Crystal; Space group; Method; Result
WHf2N3; Immm, No. 71; PET-MAD-S 1.6 (machine-learned potential); "unit cell volume 132.7 Å³; number of atoms in the cell 12"
ZnPd3Dy2Si4; P-4m2, No. 115; GGA-PBEsol; "unit-cell volume 168.1 Å³; number of formula units Z 1"
MgAlB4; Immm; r²SCAN; "conventional cell volume 106.2 Å³; number of atoms in the cell 12; volume per atom 8.850 Å³"
HfSeS4; P-1, No. 2; r²SCAN+D3(BJ)+SOC; "unit-cell volume 131.6 Å³; number of atoms in the cell 6"
SnCd4Se2Te3; R3m, No. 160; r²SCAN; "cell volume V (hexagonal axes) 802.0 Å³; number of atoms in the cell 30; volume per atom 26.73 Å³"
CaGdIrPt; Amm2; r²SCAN; cell volume V (Z = 2) 178.0 Å³
Ta3Pb5O12F; P6_3/m, No. 176; r²SCAN; unit cell volume (Z = 2) 730.0 Å³
ZrCdRbCsO4; I-4, No. 82; optB88-vdW; "conventional cell volume 340.7 Å³; number of formula units Z 2; volume per atom 21.29 Å³"
CdAg2SiSe4; I-42m, No. 121; r²SCAN+rVV10; "unit cell volume 404.6 Å³; number of atoms in the cell 16"
SnNi3; I4/mmm, No. 139; GGA-PBEsol; conventional cell volume (Z = 2) 99.54 Å³
In2Al4P3Bi3; P3m1, No. 156; r²SCAN; "cell volume 331.9 Å³; number of atoms in the cell 12"
tetragonal scheelite NbLuO4; -; r²SCAN+rVV10; unit cell volume (Z = 4) 281.8 Å³
IrKO3; Cmcm, No. 63; GGA-PBE; "volume of the conventional unit cell 268.2 Å³; number of formula units Z 4; volume per atom 13.41 Å³"
NbVW2; F-43m; LDA; volume of the unit cell (16 atoms) 242.5 Å³
AlRhMg2; P6_3/mmc, No. 194; r²SCAN; "cell volume 139.5 Å³; number of formula units Z 2; volume per atom 17.44 Å³"
CaBaSe2; P6_3/mmc, No. 194; N12; "unit cell volume (8 atoms) 239.7 Å³; volume per atom 29.96 Å³"
Ga3AuO6; P2_1/c, No. 14; HSE; "unit cell volume (40 atoms) 436.8 Å³; volume per atom 10.92 Å³"
In2Ge2S7; Fd-3m, No. 227; r²SCAN; "unit-cell volume 1803 Å³; number of atoms in the cell 88"
ZrSn2O4; I4/mmm; r²SCAN; "unit cell volume 206.5 Å³; number of atoms in the cell 14"
HfNbS4; P-6m2, No. 187; LDA; volume of the conventional unit cell (6 atoms) 115.4 Å³
PbMgCs2Te4; I-42m, No. 121; GGA-PBEsol; "unit cell volume 609.5 Å³; number of formula units Z 2"
LiB6C; Amm2, No. 38; r²SCAN; "unit cell volume 237.8 Å³; number of atoms in the cell 32"
TaHfN2; P6_3/mmc, No. 194; r²SCAN; "unit cell volume 90.56 Å³; number of atoms in the cell 8"
Sn3Pd4; I4/mmm, No. 139; r²SCAN; volume of the unit cell (Z = 2) 250.7 Å³
Ga3BN3P; P3m1, No. 156; GGA-PBEsol; "cell volume V 92.34 Å³; number of atoms in the cell 8"
Al3InP3Sb; R3m, No. 160; PET-OMAD-S (machine-learned potential); "unit cell volume (hexagonal axes) 566.7 Å³; number of atoms in the cell 24; volume per atom 23.61 Å³"
Pd4SrCs; F-43m, No. 216; r²SCAN; "volume of the conventional unit cell 507.4 Å³; number of formula units Z 4"
rock-salt TiC; Fm-3m; r²SCAN0; cell volume V (Z = 4) 79.76 Å³
AlIn5P4Sb2; Cm, No. 8; PET-MAD-S 1.6 (machine-learned potential); unit cell volume (Z = 2) 664.5 Å³
brookite (TiO2); -; MACE-MPA-0 (machine-learned potential); "unit cell volume 265.8 Å³; number of atoms in the cell 24; volume per atom 11.07 Å³"
VW2HfC4; P4/mmm, No. 123; GGA-PBEsol; unit cell volume (Z = 1) 82.65 Å³
BN; P6_3/mmc, No. 194; GFN1-xTB (tight binding); "unit cell volume 36.76 Å³; number of atoms in the cell 4"